Calculated properties

Within DFT-r2SCAN, Nb$_{2}$P$_{4}$O$_{15}$ [P-1, #2] is found to have a conventional cell volume (Z = 2) of 600.2 Å³ and a volume per atom of 14.29 Å³.

Within r2SCAN+rVV10, NaCa$_{3}$GaAs$_{2}$Te$_{2}$ [P2$_{1}$/c, #14] is found to have a conventional cell volume of 972.7 Å³ and a number of formula units Z of 4.

Within DFT-PBEsol, CsCl-type MgPd is found to have a conventional cell volume (Z = 1) of 31.01 Å³ and a volume per atom of 15.51 Å³.

BaCu3GeO [I4/mmm] was studied in r2SCAN+rVV10, where its conventional cell volume equals 384.7 Å³, its number of formula units Z equals 4 and its volume per atom equals 16.03 Å³.

Within r2SCANh, Ag$_{47}$S$_{24}$I [P2/m, #10] is found to have a conventional cell volume (Z = 1) of 1521 Å³.

Within r2SCAN+rVV10, Nd$_{3}$MgO [Pm-3m, #221] is found to have a conventional cell volume of 124.8 Å³, a number of atoms in the cell of 5 and a volume per atom of 24.97 Å³.

Within DFT-HSE06, NaAuCo2O4 [C2/m] is found to have a conventional cell volume of 348.2 Å³ and a number of atoms in the cell of 32.

Within r2SCAN+rVV10, neptunocene (C$_{16}$H$_{16}$Np) is found to have a conventional cell volume (Z = 2) of 613.1 Å³ and a volume per atom of 9.290 Å³.

Within r2SCAN+rVV10, Hg$_{3}$O$_{2}$(SO$_{4}$) [R3m, #160] is found to have a conventional cell volume (hexagonal axes, 30 atoms) of 445.2 Å³.

Na$_{3}$SeF [Pm-3m, #221] was studied in r2SCAN+rVV10, where its conventional cell volume (Z = 1) equals 88.40 Å³ and its volume per atom equals 17.68 Å³.

In$_{3}$NAs$_{2}$ [P3m1, #156] was studied in MACE-MPA-0 (machine-learned potential), where its conventional cell volume equals 148.1 Å³, its number of formula units Z equals 1 and its volume per atom equals 24.68 Å³.

CaAgAu [Pnma, #62] was studied in DFT-r2SCAN, where its conventional cell volume equals 268.6 Å³ and its number of formula units Z equals 4.

Within DFT-r2SCAN, HoPd2Pb [Fm-3m] is found to have a conventional cell volume (Z = 4) of 316.6 Å³ and a volume per atom of 19.79 Å³.

Within SevenNet-0 (machine-learned potential), CuO [P3m1, #156] is found to have a conventional cell volume (10 atoms) of 116.3 Å³.

CdAsP [P3m1, #156] was studied in DFT-r2SCAN, where its conventional cell volume (Z = 1) equals 61.20 Å³ and its volume per atom equals 20.40 Å³.

Within DFT-HSE06, Ta$_{3}$Te [Pm-3n, #223] is found to have a conventional cell volume of 144.6 Å³ and a number of atoms in the cell of 8.

Within DFT-r2SCAN, YZr$_{26}$P$_{27}$ [Fm-3m, #225] is found to have a conventional cell volume (Z = 4) of 4031 Å³.

TiSn$_{4}$S$_{8}$Se$_{2}$ [C2/m, #12] was studied in rev-vdW-DF2, where its conventional cell volume equals 690.3 Å³ and its number of atoms in the cell equals 30.

In$_{2}$AlSe$_{4}$ [I-4, #82] was studied in DFT-r2SCAN, where its conventional cell volume (14 atoms) equals 410.5 Å³.

CsTl$_{3}$(SeO$_{3}$)$_{2}$ [P-3, #147] was studied in DFT-r2SCAN, where its conventional cell volume (12 atoms) equals 258.5 Å³ and its volume per atom equals 21.54 Å³.

Ge$_{2}$BiSb$_{3}$Te$_{5}$Se$_{3}$ [Cm, #8] was studied in DFT-PBEsol, where its conventional cell volume (Z = 2) equals 837.2 Å³ and its volume per atom equals 29.90 Å³.

Mg3Pt4Zn [I4/mmm] was studied in DFT-HSE06, where its conventional cell volume equals 242.2 Å³ and its number of formula units Z equals 2.

Within DFT-r2SCAN, Y$_{2}$Sc$_{3}$N$_{5}$ [Immm, #71] is found to have a conventional cell volume of 256.0 Å³ and a number of atoms in the cell of 20.

Ni2AuSn2Sb2 [R-3m] was studied in SevenNet-0 (machine-learned potential), where its conventional cell volume (hexagonal axes) equals 434.2 Å³ and its number of atoms in the cell equals 21.